[r2SCAN meta-GGA] Mg8YZn4 [I4/mmm, tetragonal], Mg-site Cu (14-fold site), substitution level 1/32 (remark: doubtful): substitution energy E_sub = 0.38 eV
[r2SCAN meta-GGA] Zn in place of Ga at the interface of Pd(001) on GaAs(001), 1.56×10¹⁴ per cm² (remark: an idealized interface; this method failed its lab check on Si and Ge): Δφ_Bn, doped minus clean interface = 0.30 eV
[HSE06 hybrid DFT] LiSrP [P-6m2]: calculated minimum direct band gap = 1.76 eV, calculated band gap including spin-orbit coupling = 1.42 eV
[r2SCAN meta-GGA] AuAlS2 [C2/c, monoclinic]: E above hull = 37 meV per atom, cohesive energy = 4.05 eV atom⁻¹, calculated density = 6.31 g/cm^3, formation enthalpy with spin-orbit coupling = -0.810 eV atom⁻¹
[r2SCAN meta-GGA] Cs2TiH4F10 [P21/c, monoclinic]: energy separation between the two highest valence bands = 0.00 eV
[HSE06 hybrid DFT] BaCa2F6 [Immm, orthorhombic], constrained to the BaPb2F6 lattice: calculated smallest direct gap = 8.210 eV
[r²SCAN+SOC] Zr8Au(101) [I4/mmm, tetragonal], slab thickness = 11.6 Å: surface formation energy = 1.71 J/m2
[r2SCAN meta-GGA] Ti3TlC [Pm-3m]: G = 81.7 GPa, elastic modulus = 209 GPa, Poisson's ratio ν = 0.28, calculated density = 7.83 g/cm^3, B = 155 GPa, Ranganathan–Ostoja-Starzewski anisotropy index = 0.10
[r2SCAN meta-GGA] Sr2Ag16In [R3m]: average QTAIM atomic volume of Sr = 20.0 Å3, average QTAIM atomic volume of Ag = 20.3 Å3, average QTAIM atomic volume of In = 21.2 Å3
[r²SCAN+U shifted to the HSE06 gap] BaTi3(BO3)4 [C2]: RI (long-wavelength limit) = 2.01, ion-clamped dielectric constant = 4.04, index of refraction n for 589 nm light = 1.81, long-wavelength Δn = 0.110, optical birefringence at 589 nm = 0.335, threshold energy for direct absorption of 1 per micrometer = 1.54 eV
[r2SCAN meta-GGA] SrMg2Ag [Cmcm]: G = 17.3 GPa, elastic modulus = 44.1 GPa, Poisson's ratio ν = 0.27, calculated density = 3.74 g/cm^3, B = 32.0 GPa, Ranganathan–Ostoja-Starzewski anisotropy index = 0.95
[HSE06 + spin-orbit coupling] HfAuIn [F-43m]: undoped Seebeck coefficient at 300 K = -472 uV/K, undoped Seebeck coefficient at 600 K = -258 uV/K, undoped Seebeck coefficient at 900 K = -189 uV/K
[r²SCAN+D3(BJ)] Hf3PtSe8 [C2/m], sheet, 1 layer: surface electron affinity (EA) = 4.79 eV
[r²SCAN+rVV10] Sr2Bi [I4/mmm, tetragonal]: average QTAIM atomic volume of Sr = 24.4 Å3, average QTAIM atomic volume of Bi = 62.6 Å3
[r²SCAN with HSE06 band edges] SrAl2S4 [Fddd], Sr vacancy, site 8b at 0.12 0.12 0.62 (remark: further charges may be stable): unpaired-spin count for q = +2 = 0.00, unpaired-spin count for q = 0 = 0.00, unpaired-spin count for q = -1 = 1, unpaired-spin count for q = -2 = 0.00
[HSE06 hybrid DFT] MnFeSbO6 [P42nm, tetragonal]: largest sphere-integrated Fe moment magnitude = 4.05 μ_B, largest sphere-integrated Mn moment magnitude = 2.67 μ_B